Calculated properties

Within DFT-r2SCAN, Ba7Ta2Nb4O21 (space group R-3m) is found to have an occupation n_5p per Ba atom of 5.9, an occupied Ba 5p band centre relative to E_F of -13.46 eV, an occupation n_5d per Ta atom of 2.4, an occupied Ta 5d band centre relative to E_F of -6.43 eV, an occupation n_4d per Nb atom of 2.7 and an occupied Nb 4d band centre relative to E_F of -5.80 eV.
the V-W-Mo compound VW6Mo5 (space group Immm, #71) was studied in DFT-r2SCAN, where its occupation n_3d per V atom equals 3.9, its occupied V 3d band centre relative to E_F equals -1.98 eV, its occupation n_5d per W atom equals 4.8, its occupied W 5d band centre relative to E_F equals -2.96 eV, its occupation n_4d per Mo atom equals 5.2 and its occupied Mo 4d band centre relative to E_F equals -3.04 eV.
Within DFT-r2SCAN, cobalt nickel zinc germanide (CoNiZnGe) (space group F-43m, #216) is found to have an occupation n_4s per Ge atom of 1.5, an occupied Ge 4s band centre relative to E_F of -10.18 eV, an occupation n_4p per Ge atom of 3.5 and an occupied Ge 4p band centre relative to E_F of -4.89 eV.
Within r2SCAN+rVV10, lithium zinc iodide (LiZnI3) (space group P-1, #2) is found to have an occupation n_3d per Zn atom of 10, a centroid of the occupied Zn 3d PDOS (E_VBM = 0) of -6.29 eV, an occupation n_5p per I atom of 5.6 and a centroid of the occupied I 5p PDOS (E_VBM = 0) of -1.55 eV.
Within DFT-r2SCAN, scandium platinum germanide (Sc2Pt3Ge2) (space group Pbam, #55) is found to have an occupation n_3d per Sc atom of 1.9, an occupied Sc 3d band centre relative to E_F of -2.63 eV, an occupation n_5d per Pt atom of 8.9, an occupied Pt 5d band centre relative to E_F of -4.01 eV, an occupation n_4s per Ge atom of 1.4 and an occupied Ge 4s band centre relative to E_F of -9.81 eV.
rubidium lead oxide (Rb2PbO3) (space group Cmc2_1, #36) was studied in DFT-r2SCAN, where its occupation n_4p per Rb atom equals 6.0, its centroid of the occupied Rb 4p PDOS (E_VBM = 0) equals -9.41 eV, its occupation n_6s per Pb atom equals 1.0, its centroid of the occupied Pb 6s PDOS (E_VBM = 0) equals -6.17 eV, its occupation n_6p per Pb atom equals 1.0 and its centroid of the occupied Pb 6p PDOS (E_VBM = 0) equals -2.33 eV.
Within DFT-r2SCAN, cesium rubidium technetium oxide (CsRbTcO4) (space group P2_1/m, #11) is found to have an occupation n_2p per O atom of 4.9 and a centroid of the occupied O 2p PDOS (E_VBM = 0) of -4.70 eV.
ZrNb14W (space group Cmmm) was studied in DFT-r2SCAN, where its occupation n_4d per Zr atom equals 3.1, its occupied Zr 4d band centre relative to E_F equals -1.68 eV, its occupation n_4d per Nb atom equals 4.2, its occupied Nb 4d band centre relative to E_F equals -1.66 eV, its occupation n_5d per W atom equals 4.9 and its occupied W 5d band centre relative to E_F equals -1.82 eV.